- Bi3O2S3 [I4/mmm], Cl_O center: DFT-HSE06 (remark: further charges may be stable) (1+/0) defect level above the top of the valence band 0.84 eV, (1+/0) defect level below the bottom of the conduction band 0.00 eV
- CuCoAlO4 [P4122]: r2SCAN+U elastic stiffness constant C11 328 GPa, elastic stiffness constant C12 106 GPa, elastic stiffness constant C13 161 GPa, elastic stiffness constant C33 267 GPa, elastic stiffness constant C44 111 GPa, elastic stiffness constant C66 56.0 GPa
- Mo2Pd3 [I4/mmm]: DFT-r2SCAN unscreened intraband plasma energy 4.95 eV, minimum Drude plasma frequency over polarization directions 4.67 eV, lowest plasmon excitation energy 9.18 eV, −Re(ε)/Im(ε) at a wavelength of 633 nm 0.45, solar absorptance at zero transmittance 30 %, visible transmittance T_vis at a film thickness of 10 nm 16 %
- Cr4OF11 [C2]: DFT-HSE06 maximum magnitude of the atomic-sphere moment μ(Cr) 2.43 μ_B, maximum magnitude of the atomic-sphere moment μ(O) 0.48 μ_B
- Na3AuO [Pm-3m]: WC lowest Γ-point phonon frequency excluding acoustic modes (imaginary reported as negative) 105.2 cm^-1
- Ti2Sn [P63/mmc]: r2SCAN + spin-orbit coupling (remark: The undoped crystal's own electrons and holes change the coefficient by 10 μV/K or more up to 10²¹ per cm³ at 300 K, up to 10²¹ at 600 K and up to 10²¹ at 900 K, and the second set's often at heavier doping and lower temperature too. Those values hang on the overlap, and on giving electrons and holes the same relaxation time. HSE06 gives these bands no gap) Seebeck coefficient S (undoped, DOS scattering, 300 K) -9 μV K⁻¹, Seebeck coefficient S (undoped, DOS scattering, 600 K) -4 μV K⁻¹, Seebeck coefficient S (undoped, DOS scattering, 900 K) 2 μV K⁻¹
- Ga2O3 [R3m]: HSEsol calculated band-gap energy 3.69 eV [measured: Ga2O3 (C2/m): band gap 4.85 eV (300 K)]
- Ir3InAl2 [P4/mmm], neutral N_i center, 24-atom host supercell: BLYP D(E) averaged from about 0.4 eV below to about 0.4 eV above EF 0.282 states/eV per atom